First-principles data

Compound & Space group & Functional & Calculated min. direct gap [eV] & Calculated E$_{g}$^SOC [eV] \\
\hline
C$_{4}$H$_{10}$O$_{3}$S & No. 14 & HSE06 & 6.23 & 6.08 \\